| Formula | Symmetry | Functional | Result |
|---|---|---|---|
| Mn1 Na1 O5 P1 | C2/c | DFT (r2SCAN) | volume of the conventional unit cell (Z = 4) 330.9 Å³ |
| In1 Ir2 Ti1 | Fm-3m | DFT (PBEsol) | volume of the conventional unit cell (16 atoms) 249.9 Å³ |
| TlO3Cl | R3m | WC | volume of the conventional unit cell (hexagonal axes) 246.0 Å³; number of formula units Z 3 |
| Ba2 Ni1 Pt1 Sb2 | P-6m2 | GAM | volume of the conventional unit cell (6 atoms) 185.3 Å³ |
| pilsenite (Bi4Te3) | R-3m | r2SCAN+D4 | volume of the conventional unit cell (hexagonal axes, 21 atoms) 756.4 Å³ |
| Sb3 Sr3 V1 | Cmme | DFT (r2SCAN) | volume of the conventional unit cell (Z = 4) 980.6 Å³ |
| Cs3 O4 | Fdd2 | r2SCAN+rVV10 | volume of the conventional unit cell 1318 Å³; number of formula units Z 8 |
| Cu2ZrSe2S | C2/m | DFT (r2SCAN) | volume of the conventional unit cell (Z = 4) 493.0 Å³; volume per atom 20.54 Å³ |
| HP-bismuth oxide | - | r2SCAN+rVV10 | volume of the conventional unit cell 309.8 Å³; number of formula units Z 4; volume per atom 15.49 Å³ |
| As1 In2 P1 | R3m | GFN1-xTB (tight binding) | volume of the conventional unit cell (hexagonal axes, 48 atoms) 1308 Å³ |
| CdHg3F8 | Pm | DFT (PBEsol) | volume of the conventional unit cell (12 atoms) 153.7 Å³; volume per atom 12.81 Å³ |
| Pb4 Se3 Te2 Zn1 | R-3m | r2SCAN+rVV10 | volume of the conventional unit cell (hexagonal axes, 30 atoms) 857.9 Å³ |